| compound | symmetry | system | method | computed band gap [eV] | experiment |
|---|---|---|---|---|---|
| Mo1 P2 V1 | P-6m2 | - | r²SCAN | 0.0 | - |
| NaCoRhF6 | P312 | - | HSE | 4.2 | - |
| As1 In4 N1 P1 Sb1 | Cm | - | r²SCAN+D4 | 0.0 | - |
| 1T-SiTe2 | - | -1.2% [1-100] uniaxial strain | HISS | 0.0 | - |
| O4 Sn1 W1 | Pnna | [010], [001] shear strain component = +3.6% | HSE | 2.2 | unstrained O4 Sn1 W1 (α, orthorhombic, Pnna): band gap = 1.7 eV |
| In2 N1 P1 | P3m1 | - | HSEsol | 0.0 | - |
| Al1 As1 Cd2 S2 | R3m | - | r²SCAN+rVV10 | 0.0 | - |
| Cu2Se3 | R-3m | on the lattice of Cu2Te3 | HSE06+D3(BJ) | 0.0 | - |
| Bi1 Ge1 K1 S3 | P21/m | - | HSE | 1.6 | - |
| YMnRh2 | Pmmm | - | PBEsol+DMFT | 0.0 | - |
| CaGaAlS4 | Cmcm | - | HSE | 2.8 | - |
| Al2 Cu4 Ir1 | R-3m | - | AM05 | 0.0 | - |
| Bi1 Li1 Se2 | P41212 | - | HSE | 0.9 | - |
| Cu2 S2 Sr1 | Fddd | - | r²SCAN | 1.2 | - |
| LiGdOS | P4/nmm | - | HSE | 4.0 | - |
| C5H5NSe3 | P-1 | using the C5H5NTe3 cell parameters | HSE06+D3(BJ) | 1.5 | - |
| Co2 Cu1 Fe3 O24 P6 | R3 | - | HSE | 1.6 | - |
| Au | Im-3m | (311) face, 6.4 Å thick film | HISS | 0.0 | bulk Au (phase not stated): band gap = 0 eV (a metal, no gap) |
| BaSr3Pd2O4F4 | P4mm | - | r²SCAN | 0.0 | - |
| Ag1 Mg1 Zn2 | P4/mmm | using the MgPdZn2 cell parameters | HSE | 0.0 | - |
| C16H12N2S2 | P21/m | - | HSE | 2.5 | - |
| half-Heusler TiCoSb | - | +1.5% (001) biaxial strain | AM05 | 1.0 | - |
| Cr2Ir | Fd-3m | - | r²SCAN | 0.0 | - |
| Pb3 S3 Se1 Zn1 | Amm2 | - | GGA-PBEsol | 0.0 | - |
| Co1 Hf1 Mo1 Zr1 | P4mm | - | r²SCAN | 0.0 | - |
| As1 In3 Te3 | Cm | - | HSE | 0.5 | - |
| Pa2 S3 | Pnma | - | HSE | 0.0 | - |
| Au2ZnSiS2Se2 | C2 | - | HSE | 1.5 | - |
| Bi3 In1 O7 | C2221 | - | HSE | 0.4 | - |
| Pb5 S2 Te4 Zn1 | Cm | - | TPSSh | 1.4 | - |
| Ca1 Nb1 O6 Sr2 | C2/m | - | r²SCAN | 0.0 | - |
| Bi6 I12 Pb1 Pt1 | R-3 | - | HSE | 1.7 | - |